Within HSEsol, a slab model of the (010) surface of Ca<sub>2</sub>MnO<sub>4</sub> (slab thickness of about 14 Å, indexed in the ordered cell, Ca atoms nearest the surface replaced with Mg) is found to have a CBM depth below vacuum of 4.71 eV.